First-principles data

We ran DFT (r2SCAN) on Mn4OF6 (P42/nmc) and found that its formation energy per atom is -2.70 eV per atom.
When Li5Sc2TaO8 (C2) is calculated with hybrid DFT (HSE06), the calculated smallest direct gap is 5.44 eV and the ρ is 4.65 g/cm^3.
When CuPt-type InGaAs2 (-1.5% equibiaxial strain in (0001), other strain components zero) is calculated with DFT (PBEsol), the min. optical phonon freq. at Γ (imag. as negative) is 44.64 cm⁻¹.
We ran DFT (r2SCAN) on Li2HfH4 (R-3m) and found that its net magnetization is 0.00 μB per atom.